First-principles data

Ga3Cu12Ni (Im-3m, #229) was studied in r²SCAN, where its net moment equals 0.00 μB per atom. a monoclinic MoMnSr2O6(10-1) slab (top layer O, then O and O, from the bulk band edges) was studied in r2SCAN+U, where its surface electron affinity equals 3.80 eV.